Within r2SCAN+rVV10, Cs2SrEuSb2 in P-4m2 is found to have a net magnetic moment of 0.00 μB per atom.

Within r²SCAN, orthorhombic ZrIr in Cmcm is found to have a mean on site force constant (Zr) of 175 N/m and a mean on site force constant (Ir) of 140 N/m.

the tetragonal Y4HfN5 (001) surface in I4/m was studied in r²SCAN, where its adsorption energy of whole H2 in r2SCAN equals -0.10 eV.

tetragonal Y2SbO2 in I4/mmm (lattice fixed to that of Y2BiO2) was studied in HSE, where its lowest optical phonon at the zone centre (negative if imaginary) equals 57.95 cm⁻¹.

Within LDA, Nb2MoPt in Fm-3m is found to have a density of states within about 0.2 eV of the Fermi level of 1.232 states/eV per atom and a mean Fermi velocity of 3.248 10⁵ m/s.

Within r2SCAN+rVV10, CuAl2(110) grown on SrZn2As2(0001) (remark: this method failed a lab check: work of separation) is found to have a work of separation of 1.18 J/m².

Within r2SCAN+SOC, monoclinic K3SiTe3 in C2/m is found to have a valence spin splitting of 0.00 meV, a valence spin splitting coefficient α of 0.00 eV Å, a conduction spin splitting of 0.00 meV and a conduction spin splitting coefficient α of 0.00 eV Å.

P-6m2 ZrTe(10-11) on Fm-3m CaO(100), fit 2 was studied in r2SCAN+rVV10 with HSE06 band edges (remark: this method failed a lab check: a barrier's change between two metals on one substrate), where its electron barrier equals 0.790 eV and its hole barrier equals 4.52 eV.